Simulation summary

formula & symmetry & theory & magnetization M [μB per atom] \\
\hline
F$_{8}$RuTi & P2$_{1}$/c, no. 14 & r2SCAN+U & 0.00 \\